Simulation summary

CrAu8 in I4/mmm
functional: rMS-RPBEl
net moment per formula unit: 4.44 μB